Computed values

compound	space group	case	method	remark	result
AsTe	I4/mmm	-	r²SCAN+rVV10	-	Im ε_inter at ħω = 0.5 eV 97; Im ε_inter at ħω = 0.75 eV 104; Im ε_inter at ħω = 1 eV 47; Im ε_inter at ħω = 1.25 eV 44; Im ε_inter at ħω = 1.5 eV 30; Im ε_inter at ħω = 2 eV 12
MgAg2Ga2	C2/m	-	DFT-r2SCAN	-	Im ε_inter at ħω = 3 eV 10; Im ε_inter at ħω = 5 eV 2.9
BaSrPd4Ge2	P-6m2	-	DFT-r2SCAN	-	Ge 4p orbital occupancy per atom 3.2; mean energy of the filled germanium 4p states measured from the Fermi level -3.05 eV
Ba3CaPd	Pm-3m	-	DFT-r2SCAN	-	450 nm reflectance 35 %; 550 nm reflectance 57 %; 633 nm reflectance 63 %; 650 nm reflectance 65 %
Hg2BeTe3	Cmc2_1	-	DFT-HSE06	-	optical dielectric constant 9.30; refraction index 3.05; optical birefringence 0.052; reflectance R (hν < E_g) 0.256; α_el 31.4 Å³ per formula unit
SiH2	P2_1/m	-	r²SCAN+rVV10	-	formation energy per atom 0.05 eV per atom
antifluorite diberyllium carbide	-	native Be interstitial	DFT-HSE06	further charges may be stable	(2+/+) CTL above the VBM 1.84 eV; (2+/+) CTL below the CBM 0.08 eV; (+/0) CTL above the VBM 1.89 eV; (+/0) CTL below the CBM 0.02 eV
C16H15NO5S	P-1	-	r²SCAN+rVV10 shifted to the HSE06 gap	-	lowest photon energy with direct absorption coefficient α_dir ≥ 1 μm⁻¹ 3.67 eV; calculated absorption onset energy minus bandgap 0.01 eV; lowest photon energy with direct absorption coefficient α_dir ≥ 10 μm⁻¹ 3.68 eV; coefficient of direct absorption for 589 nm light 0.00 per μm; η_max of an ideal 0.5 μm thick solar cell (direct transitions only) 0.6 %
PbS (lead sulphide)	Pnma	-	r²SCAN + spin-orbit coupling	The undoped crystal's own electrons and holes change the coefficient by 10 μV/K or more up to 10¹⁸ per cm³ at 900 K, and the second set's often at heavier doping and lower temperature too. Those values hang on the gap, and on giving electrons and holes the same relaxation time. r2SCAN usually makes a gap too narrow. HSE06 gives these bands a gap of 1.31 eV	thermoelectric power of the undoped crystal parallel to the a axis at 600 K -735 μV/K; thermoelectric power of the undoped crystal parallel to the a axis at 900 K -615 μV/K; thermoelectric power of the undoped crystal parallel to the b axis at 600 K 114 μV/K; thermoelectric power of the undoped crystal parallel to the b axis at 900 K 77 μV/K; c-axis Seebeck coefficient α_c (undoped, T = 600 K) 167 μV/K; c-axis Seebeck coefficient α_c (undoped, T = 900 K) 128 μV/K
LiSc2TaO6	R3	+0.75% isotropic strain within the (0001) plane	GW (G0W0 from PBEsol)	-	calculated minimum vertical band gap 6.329 eV
Ti9In3O2	C2/m	-	PBEsol+DMFT at 600 K with a fixed double counting	-	magnetic-ion character at the poorer band edge in DMFT, set to 0 if gapless or if a wide band determines the gap 0.00 %
Zr3CdO	Cmcm	-	r²SCAN, for the best-conducting or the mean polarisation	above a zero of ε1 at 1.23 eV that is too damped to count	lowest plasmon resonance energy (max-conductivity or avg. polarization) 15.08 eV